Calculations on Cs2LiAgF6 in P-3m1 with r2SCAN meta-GGA yield a ΘCW of 0.89 K.

Calculations on Sr2MnTiO5 in Ima2 with r2SCAN meta-GGA yield a ΘCW of -284 K.

Calculations on Co7(HPO4)4(PO4)2 in P-1 with r²SCAN+U yield a ΘCW of -2.2 K.

Calculations on Ba2NiUO6 in Fm-3m with r²SCAN+U yield a ΘCW of 29 K.

With r2SCAN meta-GGA, we obtain for ScTi2 in Cmcm (remark: The state that began with all its spins parallel has moments of quite other sizes and reversed spins on Ti2, and lies 18 meV per spin above this order in r2SCAN, which is far less than spins in those directions do in the model. So its spins don't follow the model, and none of these values can be relied on) a ΘCW of -516 K.

With r²SCAN+U+rVV10, we obtain for vanadium diiodide (VI2) in R-3m a ΘCW of 5.7 K. Measurements on VI2 (CdI2 type, P-3m1) find a Curie-Weiss temperature of -143 K (magnetic susceptibility).

With r²SCAN+U+rVV10, we obtain for VOBr2 in Immm a ΘCW of 61 K.

Calculations on Rb2WF7 in C2/c with r²SCAN+U yield a ΘCW of 0.12 K.

With r2SCAN meta-GGA, we obtain for Rb3FeS3 in Cmce a ΘCW of -621 K.

With r2SCAN meta-GGA, we obtain for Ag2MnCr2S6 in C2/m a ΘCW of 145 K.

Calculations on SrV2(P2O7)2 in P-1 with r²SCAN+U yield a ΘCW of 8.0 K.

Calculations on Ag3CrCl7 in Cm with r2SCAN meta-GGA yield a ΘCW of 23 K.

With r2SCAN meta-GGA, we obtain for TlRu2(P2O7)2 in P-1 a ΘCW of 8.0 K.

Calculations on Ni2Rh6Pt in C2/m with r2SCAN meta-GGA yield a ΘCW of 320 K.

With r²SCAN+U, we obtain for AgCrF4 in P21/c a ΘCW of 1.2 K.

With r²SCAN+U, we obtain for Sr2MnMoO6 in P1 a ΘCW of -9.6 K.